Simulation summary

With HSE06 with spin-orbit coupling where it matters, averaged at 300 K, we obtain for orthorhombic Ag₃PSe₄ (Pmn2₁) a HSE06 mean hole effective mass mh* of 1.09 mₑ.
Calculations on orthorhombic ZrNH (Pnma) with HSE06 with spin-orbit coupling where it matters, averaged at 300 K, over all directions yield a HSE06 mean hole effective mass mh* of 0.32 mₑ.